Computed values

CaIr2Ge2 (space group I4/mmm), (001) surface | r2SCAN+rVV10 | work function 2.35 eV
Y-Ni-Cu compound Y2NiCu (space group Fm-3m), (111) facet, ISPIN = 1 | DFT-r2SCAN | work function 2.96 eV
Co-Ni-Cu compound CoNiCu (space group P3m1), (11-20) facet, 4.9-Å-thick slab | DFT-PBEsol | work function 4.52 eV
AlTaN2 (space group P63/mmc), (10-12) surface | DFT-r2SCAN | work function 4.49 eV
Hf2CuSb3 (hafnium copper antimonide) (space group P-4m2), (110) facet | DFT-PBE | work function 4.42 eV
Li-Ni-Al compound LiNiAl2 (space group Fm-3m), (110) facet, 4.2-Å-thick slab | DFT-PBE | work function 3.79 eV
GaSe, Bi substituting for Se in a sheet, 1 in 18 | DFT-PBEsol (remark: doubtful) | work function 5.46 eV
ThNi (space group P21/m), (001) surface, no spin | DFT-PBE | work function 2.98 eV
Bi1 S4 Sb1 Sn1, neutral V_Sb in a sheet, periodic cell with 28 atoms | DFT (LDA) (remark: doubtful) | work function 5.64 eV
CaNi2As2 (calcium nickel arsenide) (space group I4/mmm), (100) facet, 4.1-Å-thick slab | DFT-PBE | work function 4.68 eV
TaS2 (tantalum disulphide), 2D sheet | DFT (LDA) | work function 5.11 eV
Mn (elemental manganese) (space group Fm-3m), (110) facet, 5.0-Å-thick slab | WC (remark: doubtful) | work function 4.48 eV [experimental value: Mn (I-43m): work function = 3.8 eV (photoelectric)]
Li-Hg compound LiHg3, (0001)-cut slab, ~7 Å thick, outermost Hg replaced by Cu | DFT-PBEsol | work function 3.76 eV
Ca2Au2Pb (space group P4/mbm), (201) surface | DFT-PBE | work function 3.30 eV
RbLaRu4As4 (space group P4/mmm), (001) surface | DFT-PBE | work function 1.19 eV
VTaNbC3 (vanadium tantalum niobium carbide) (space group Imm2), (010) facet, 4.4-Å-thick slab | DFT-PBE | work function 3.50 eV